First-principles data

At the r2SCAN meta-GGA level, Li2HfS3 (C2/m) shows a conventional cell volume of 427.0 Å³ and a number of atoms in the cell of 24.

According to r2SCAN+rVV10, AsTe (Fm-3m) has a conventional cell volume (8 atoms) of 202.8 Å³ and a volume per atom of 25.35 Å³.

At the r2SCAN+rVV10 level, Li2TcI6 (R-3) shows a conventional cell volume (hexagonal axes) of 870.2 Å³ and a number of formula units Z of 3.

According to DFT-LDA, ordered InP0.5As0.5 (P-4m2) has a conventional cell volume of 104.9 Å³ and a number of atoms in the cell of 4.

According to PET-MAD-S 1.6 (machine-learned potential), cubic spinel ZnIn2O4 has a conventional cell volume of 709.7 Å³ and a number of atoms in the cell of 56.

At the MACE-MPA-0 (machine-learned potential) level, MnPtCo2Ni4B8 (Cm) shows a conventional cell volume of 265.7 Å³ and a number of atoms in the cell of 32.

According to PET-OMat-S (machine-learned potential), VFe2Ni5 (I4/mmm) has a conventional cell volume (Z = 2) of 179.5 Å³.

At the r2SCAN meta-GGA level, ZrAs (Fm-3m) shows a conventional cell volume of 162.7 Å³, a number of atoms in the cell of 8 and a volume per atom of 20.34 Å³.

According to GFN1-xTB (tight binding), RuO2 (P42/mnm) has a conventional cell volume (6 atoms) of 63.32 Å³ and a volume per atom of 10.55 Å³.

At the r2SCAN meta-GGA level, Ba12CoRu3O28 (P1) shows a conventional cell volume of 691.7 Å³ and a number of atoms in the cell of 44.

According to DFT (PBEsol), ScNbCo2Sn2 (R3m) has a conventional cell volume (hexagonal axes, Z = 3) of 324.2 Å³ and a volume per atom of 18.01 Å³.

According to r2SCAN meta-GGA, Sr2CuCrO3S (P4/nmm) has a conventional cell volume of 233.4 Å³ and a number of formula units Z of 2.

At the DFT (PBEsol) level, SnGeSi4O12 (C2) shows a conventional cell volume (Z = 2) of 489.4 Å³ and a volume per atom of 13.60 Å³.

At the PET-OMat-S (machine-learned potential) level, NaLiBe2Sb2 (P-3m1) shows a conventional cell volume of 120.2 Å³ and a number of formula units Z of 1.

According to r2SCAN+rVV10, Hg4CdTe5 (P3m1) has a conventional cell volume of 695.2 Å³ and a number of formula units Z of 2.

At the DFT (PBE) level, ordered ZnTe0.5S0.5 (P-4m2) shows a conventional cell volume (4 atoms) of 98.48 Å³.